Simulation summary

compound, symmetry, method, share of the lattice thermal conductivity that is tunnelling between modes at 300 K by the Boltzmann equation in r2SCAN+U [%], "mean width of the phonons, as a share of their frequency, at 300 K by the Boltzmann equation in r2SCAN+U [%]"
NiTaO4, "I41md, no. 109", Boltzmann equation in r2SCAN+U, 4.71, 1.77
double perovskite Ba2MnWO6, "Fm-3m, no. 225", Boltzmann equation in r2SCAN+U, 7.87, 2.23